Simulation summary

CdAg₂SiO₄ (space group I4̄) by r²SCAN -> cell volume V (16 atoms) 212.6 Å³, volume per atom 13.29 Å³
Sr2NiRu3Ge4 (space group C222) by SOGGA -> cell volume 363.5 Å³, number of atoms in the cell 20
GaIn₃Se₂S₂ (space group R3m) by PBE+D3(BJ) -> conventional cell volume (hexagonal axes) 635.2 Å³, number of formula units Z 3
ordered Zn₀.₂Mg₀.₈Se₀.₄Te₀.₆ (space group I4̄m2) by MACE-MPA-0 (machine-learned potential) -> conventional cell volume 607.7 Å³, number of atoms in the cell 20
Y3Si3O10F (space group P21/c) by r²SCAN -> unit cell volume (68 atoms) 843.2 Å³
HTlO₂ (space group Pa3̄) by GGA-PBEsol -> volume of the unit cell 168.7 Å³, number of atoms in the cell 16
Mo₂Ti₂CN₃ (space group Imm2) by GGA-PBEsol -> conventional cell volume (Z = 2) 157.0 Å³
TiZrSe₂H₂Br₂ (space group R3m) by r2SCAN+D3(BJ) -> conventional cell volume (hexagonal axes) 429.5 Å³, number of formula units Z 3, volume per atom 17.90 Å³
ZnMg₁₄Si (space group P6̄m2) by r²SCAN -> conventional cell volume (16 atoms) 337.6 Å³
SnCuLi₂ (space group F4̄3m) by r2SCAN+rVV10 -> cell volume V 241.9 Å³, number of atoms in the cell 16
PdGd (space group Pm3̄m) by r²SCAN -> volume of the unit cell (2 atoms) 43.86 Å³
SnNbS₄ (space group P2/m) by optB88-vdW -> unit cell volume (6 atoms) 134.6 Å³
ZrRb₂O₃ (space group Cmce) by r²SCAN -> unit cell volume 1062 Å³, number of formula units Z 8
InScMgSiO₆ (space group R3) by BEEF-vdW -> volume of the unit cell (hexagonal axes, Z = 3) 318.0 Å³
rhombohedral graphite (C) by rev-vdW-DF2 -> conventional cell volume (hexagonal axes, 6 atoms) 52.21 Å³
Lu₃SCl₇ (space group P3m1) by r2SCAN+rVV10 -> unit cell volume 298.8 Å³, number of formula units Z 1
Al₂CuAg (space group P6̄m2) by PET-OMat-S (machine-learned potential) -> unit cell volume (Z = 1) 60.86 Å³, volume per atom 15.22 Å³
WHfK₂O₆ (space group Fm3̄m) by vdW-DF3-opt2 -> volume of the conventional unit cell (40 atoms) 517.6 Å³
rock-salt SiC (space group Fm-3m) by DFT-LDA -> unit cell volume (Z = 4) 64.22 Å³
Ta₄ZnS₈ (space group F4̄3m) by r²SCAN -> unit-cell volume 997.4 Å³, number of formula units Z 4
Mn₂Li₁₄O₉ (space group P3̄) by GGA-PBEsol -> unit-cell volume 230.5 Å³, number of formula units Z 1, volume per atom 9.220 Å³
GeSiO₄ (space group I4₁/amd) by SevenNet-l3i5 (machine-learned potential) -> unit-cell volume 227.9 Å³, number of formula units Z 4, volume per atom 9.496 Å³
Fr₂O (space group Fd3̄m) by r2SCAN+rVV10 -> cell volume 1651 Å³, number of formula units Z 16
C₈H₁₂S₄ (space group P1̄) by PET-OMat-S+D3(BJ) (machine-learned potential) -> unit cell volume (24 atoms) 254.7 Å³
VPaB₄ (space group Cmmm) by r²SCAN -> unit cell volume 246.5 Å³, number of atoms in the cell 24
Sn₂GeTe₃ (space group P3̄m1) by GGA-PBE -> unit cell volume 184.9 Å³, number of atoms in the cell 6
SmSr (space group R3̄m) by MACE-MPA-0 (machine-learned potential) -> unit cell volume (hexagonal axes, Z = 3) 250.8 Å³
matlockite (PbClF) by rev-vdW-DF2 -> unit cell volume (Z = 2) 122.6 Å³
BeMgTe₂ (space group P6₃mc) by r2SCAN+rVV10 -> volume of the conventional unit cell 202.0 Å³, number of formula units Z 2, volume per atom 25.25 Å³
Pb2HfTiO6 (space group Fm-3m) by MACE-MPA-0+D3(BJ) (machine-learned potential) -> cell volume (40 atoms) 527.7 Å³
AlFeTc₂ (space group Fm3̄m) by GGA-PBE -> unit-cell volume 216.8 Å³, number of atoms in the cell 16, volume per atom 13.55 Å³
NaSbSe₂ (space group R3̄m) by r²SCAN -> unit cell volume (hexagonal axes, Z = 3) 310.2 Å³, volume per atom 25.85 Å³